Calculated properties

Task: estimate the r²SCAN result for Na₄PdP₂S₈ (P1̄, #2).
Answer: 4d orbital population per Pd atom (occupied states) 8.9, occupied Pd 4d band center relative to the valence band maximum -2.18 eV, 3p orbital population per P atom (occupied states) 2.8, 3p orbital population per S atom (occupied states) 4.7 and occupied S 3p band center relative to the valence band maximum -2.46 eV

Task: estimate the r2SCAN+rVV10 result for MoSe4At (P-1).
Answer: 4d orbital population per Mo atom (occupied states) 5.1, occupied Mo 4d band center relative to the valence band maximum -2.89 eV, 4p orbital population per Se atom (occupied states) 4.1, occupied Se 4p band center relative to the valence band maximum -3.33 eV, 6p orbital population per At atom (occupied states) 5.2 and occupied At 6p band center relative to the valence band maximum -1.12 eV

Task: estimate the r2SCAN+rVV10 result for CsMnAs (P4/nmm, #129).
Answer: 4p orbital population per As atom (occupied states) 4.6 and occupied As 4p band center relative to the valence band maximum -2.14 eV

Q: What does r²SCAN give for Fe2RhPt4Cu (P4mm)?
A: The 3d orbital population per Cu atom (occupied states) is 9.7 and the copper 3d band centre (filled states only, Fermi level at zero) is -2.44 eV.

Task: estimate the r²SCAN result for La₂HfPt₄Ge₃ (P4̄m2, #115).
Answer: 5d orbital population per La atom (occupied states) 2.1, lanthanum 5d band centre (filled states only, Fermi level at zero) -2.63 eV, 4f orbital population per La atom (occupied states) 0.2, lanthanum 4f band centre (filled states only, Fermi level at zero) -2.15 eV, 5d orbital population per Hf atom (occupied states) 2.9 and hafnium 5d band centre (filled states only, Fermi level at zero) -2.90 eV

Task: estimate the r²SCAN result for La₃Ga₄Ge₂ (C2/m, #12).
Answer: 5d orbital population per La atom (occupied states) 2.1, lanthanum 5d band centre (filled states only, Fermi level at zero) -1.97 eV, 4f orbital population per La atom (occupied states) 0.1, lanthanum 4f band centre (filled states only, Fermi level at zero) -1.68 eV, 4s orbital population per Ga atom (occupied states) 1.0 and gallium 4s band centre (filled states only, Fermi level at zero) -6.94 eV

Task: estimate the r2SCAN+rVV10 result for C6H6BiCl4N3 (P-1).
Answer: 2p orbital population per N atom (occupied states) 3.0, occupied N 2p band center relative to the valence band maximum -5.91 eV, 1s orbital population per H atom (occupied states) 0.6, occupied H 1s band center relative to the valence band maximum -5.74 eV, 3p orbital population per Cl atom (occupied states) 5.5 and occupied Cl 3p band center relative to the valence band maximum -1.46 eV

Q: What does r²SCAN give for Hf3Ti2Ir3 (P63/mcm)?
A: The 5d orbital population per Hf atom (occupied states) is 3.0, the hafnium 5d band centre (filled states only, Fermi level at zero) is -2.49 eV, the 3d orbital population per Ti atom (occupied states) is 2.9, the titanium 3d band centre (filled states only, Fermi level at zero) is -2.06 eV, the 5d orbital population per Ir atom (occupied states) is 7.9 and the iridium 5d band centre (filled states only, Fermi level at zero) is -3.37 eV.

Q: What does r²SCAN give for SrRhGa₂ (Pnma, #62)?
A: The 4d orbital population per Rh atom (occupied states) is 8.5, the rhodium 4d band centre (filled states only, Fermi level at zero) is -2.56 eV, the 4s orbital population per Ga atom (occupied states) is 1.2, the gallium 4s band centre (filled states only, Fermi level at zero) is -6.75 eV, the 4p orbital population per Ga atom (occupied states) is 2.3 and the gallium 4p band centre (filled states only, Fermi level at zero) is -2.84 eV.

Task: estimate the r²SCAN result for BaNiRhGe2 (I-4m2).
Answer: 4s orbital population per Ge atom (occupied states) 1.6, germanium 4s band centre (filled states only, Fermi level at zero) -8.96 eV, 4p orbital population per Ge atom (occupied states) 3.2 and germanium 4p band centre (filled states only, Fermi level at zero) -3.16 eV

Q: What does r²SCAN give for La₄AuGa₁₂ (Im3̄m, #229)?
A: The 4s orbital population per Ga atom (occupied states) is 1.1, the gallium 4s band centre (filled states only, Fermi level at zero) is -5.95 eV, the 4p orbital population per Ga atom (occupied states) is 1.9 and the gallium 4p band centre (filled states only, Fermi level at zero) is -2.99 eV.

Task: estimate the r²SCAN result for Sc₂ZrGa (P4/mmm, #123).
Answer: 4p orbital population per Ga atom (occupied states) 2.5 and gallium 4p band centre (filled states only, Fermi level at zero) -2.36 eV

Q: What does r²SCAN give for Ca₂GaSn₂ (P4/mbm, #127)?
A: The 5p orbital population per Sn atom (occupied states) is 3.3 and the tin 5p band centre (filled states only, Fermi level at zero) is -2.39 eV.

Q: What does r²SCAN give for Zr₃Nb₂Ir₃ (P6₃/mcm, #193)?
A: The 4d orbital population per Zr atom (occupied states) is 3.0, the zirconium 4d band centre (filled states only, Fermi level at zero) is -2.24 eV, the 4d orbital population per Nb atom (occupied states) is 4.2, the niobium 4d band centre (filled states only, Fermi level at zero) is -2.71 eV, the 5d orbital population per Ir atom (occupied states) is 7.9 and the iridium 5d band centre (filled states only, Fermi level at zero) is -3.38 eV.

Q: What does r²SCAN give for CdTeF₆ (R3̄, #148)?
A: The 4d orbital population per Cd atom (occupied states) is 9.9, the occupied Cd 4d band center relative to the valence band maximum is -6.56 eV, the 5s orbital population per Te atom (occupied states) is 1.8, the occupied Te 5s band center relative to the valence band maximum is -8.01 eV, the 5p orbital population per Te atom (occupied states) is 1.3 and the occupied Te 5p band center relative to the valence band maximum is -6.18 eV.

Q: What does r²SCAN give for RuGe (Pm3̄m, #221)?
A: The 4d orbital population per Ru atom (occupied states) is 7.5, the ruthenium 4d band centre (filled states only, Fermi level at zero) is -3.03 eV, the 4s orbital population per Ge atom (occupied states) is 1.3, the germanium 4s band centre (filled states only, Fermi level at zero) is -10.04 eV, the 4p orbital population per Ge atom (occupied states) is 2.5 and the germanium 4p band centre (filled states only, Fermi level at zero) is -5.13 eV.